DFT results

* C₁₈H₂₀N₄O₄ (P1, #1): r²SCAN+rVV10 electron density of states mass 8.8 m_e, effective density of conduction states at 300 K 6.5e+20 per cm³, distance to the next conduction band 0.88 eV, hole mass 15 m_e, hole density of states mass 10 m_e, effective density of valence states at 300 K 8e+20 per cm³
* Tl₂AgCuCl₄ (thallium silver copper chloride) (I4̄2m, #121): r²SCAN+rVV10 electron density of states mass 0.50 m_e, effective density of conduction states at 300 K 8.9e+18 per cm³, distance to the next conduction band 1.41 eV, hole mass 5.4 m_e, hole density of states mass 7.5 m_e, effective density of valence states at 300 K 5.1e+20 per cm³
* ordered YAgTe₁.₅S₀.₅ (Cm, #8): r²SCAN+rVV10 electron density of states mass 1.1 m_e, effective density of conduction states at 300 K 3.1e+19 per cm³, distance to the next conduction band 0.46 eV, hole mass 0.42 m_e, hole density of states mass 0.40 m_e, effective density of valence states at 300 K 6.4e+18 per cm³
* FrTlCuF6 (Imma): r2SCAN electron density of states mass 1.6 m_e, effective density of conduction states at 300 K 5.1e+19 per cm³, distance to the next conduction band of its spin 0.18 eV, hole mass 3.2 m_e, hole density of states mass 4.8 m_e, effective density of valence states at 300 K 2.6e+20 per cm³
* C₁₀H₁₀ClFN₂OS (P1̄, #2): r²SCAN+rVV10 electron density of states mass 11 m_e, effective density of conduction states at 300 K 8.8e+20 per cm³, distance to the next conduction band 0.13 eV, hole mass 28 m_e, hole density of states mass 15 m_e, effective density of valence states at 300 K 1.5e+21 per cm³
* Ho3CuSiS7 (P63): r2SCAN electron density of states mass 1.2 m_e, effective density of conduction states at 300 K 3.4e+19 per cm³, distance to the next conduction band 0.54 eV, hole mass 1.4 m_e, hole density of states mass 2.3 m_e, effective density of valence states at 300 K 8.6e+19 per cm³
* CdFe₂F₆ (cadmium iron fluoride) (P4₂/mnm, #136): r²SCAN+U electron density of states mass 0.51 m_e, effective density of conduction states at 300 K 9.2e+18 per cm³, distance to the next conduction band of its spin 1.43 eV, hole mass 24 m_e, hole density of states mass 16 m_e, effective density of valence states at 300 K 1.7e+21 per cm³
* PbNp2O8 (C2/m): r2SCAN electron density of states mass 20 m_e, effective density of conduction states at 300 K 2.3e+21 per cm³, distance to the next conduction band 0.00 eV, hole mass 2.0 m_e, hole density of states mass 1.8 m_e, effective density of valence states at 300 K 5.9e+19 per cm³
* Na₆IrO₆ (sodium iridium oxide) (R3̄, #148): r2SCAN electron density of states mass 9.0 m_e, effective density of conduction states at 300 K 6.7e+20 per cm³, distance to the next conduction band of its spin 0.06 eV, hole mass 7.2 m_e, hole density of states mass 13 m_e, effective density of valence states at 300 K 1.1e+21 per cm³
* RbMnPuO₆ (rubidium manganese plutonium oxide) (P312, #149): r2SCAN electron density of states mass 9.4 m_e, effective density of conduction states at 300 K 7.2e+20 per cm³, distance to the next conduction band of its spin 0.00 eV, distance to the conduction bottom of the other spin 0.28 eV, hole mass 4.8 m_e, hole density of states mass 4.6 m_e
* Bi2NiScO6 (Pc): r²SCAN+U electron density of states mass 11 m_e, effective density of conduction states at 300 K 8.7e+20 per cm³, distance to the next conduction band of its spin 2.93 eV, hole mass 5.8 m_e, hole density of states mass 8.0 m_e, effective density of valence states at 300 K 5.6e+20 per cm³
* K3SbSe4 (R3c): r²SCAN+rVV10 electron density of states mass 0.72 m_e, effective density of conduction states at 300 K 1.5e+19 per cm³, distance to the next conduction band 0.23 eV, hole mass 1.6 m_e, hole density of states mass 2.5 m_e, effective density of valence states at 300 K 1e+20 per cm³